Simulation summary

At the HSE06 level, neutral antisite As on the Sn sublattice in tin monoarsenide (SnAs) (I4mm) (32-atom host supercell, Sn-rich regime) (remark: doubtful: it includes the strain energy of another functional's geometry) shows an energy of formation of 0.74 eV.

At the r2SCAN level, NaBiSSe (R3m) shows a mean atomic volume of 25.3 Å3/atom.

According to HSE06, AuGaS2 (R-3m) has a theoretical minimum vertical gap between the valence and conduction bands of 2.44 eV, a bandgap calculated with spin–orbit coupling (SOC) of 1.47 eV and a theoretical SOC-corrected minimum direct gap of 2.25 eV.

At the r2SCAN+rVV10 level, Ga2PaBr6 (R-3) shows an energy above the ground-state hull of 78 meV atom⁻¹, an E_coh per atom of 3.56 eV atom⁻¹, a mass per unit volume of 4.58 g/cm³ and an E_form (SOC) of -1.135 eV atom⁻¹.

According to r2SCAN+U, BaYFe2O5 (Pmma) (remark: has imaginary modes) has a phonon ω_min (imaginary modes negative) of -48 cm-1, an ω_max of 682 cm-1 and a frequency of the uppermost LO branch as q → 0 of 665 cm-1.

At the PBEsol level, zinc metavanadate (ZnV2O6) (Amm2) (at 4 GPa) shows a lowest optical phonon frequency at Γ (imaginary shown as negative) of -49.09 cm-1, an average ε∞ of 4.226 and a direction-averaged n(0) of 2.056.

At the r2SCAN+U level, ZnCrO3 (C2/c) shows a mean net atomic charge of Zn from Bader analysis of 1.36 e, a mean net atomic charge of Cr from Bader analysis of 2.07 e and a mean net atomic charge of O from Bader analysis of -1.14 e.

According to r2SCAN with spin–orbit coupling, electrons in BaAgBi (P63/mmc) (remark: The undoped crystal's own electrons and holes change the coefficient by 10 μV/K or more up to 10¹⁹ per cm³ at 300 K, up to 10²⁰ at 600 K and up to 10²⁰ at 900 K, and the second set's often at heavier doping and lower temperature too. Those values hang on the overlap, and on giving electrons and holes the same relaxation time. r2SCAN can close a real gap) has a thermoelectric power (TEP) at 900 K with doping of 1e+18 per cubic centimetre of -55 μV/K, a thermoelectric power (TEP) at 900 K with doping of 1e+19 per cubic centimetre of -70 μV/K, a thermoelectric power (TEP) at 900 K with doping of 1e+20 per cubic centimetre of -158 μV/K and a thermoelectric power (TEP) at 900 K with doping of 1e+21 per cubic centimetre of -106 μV/K.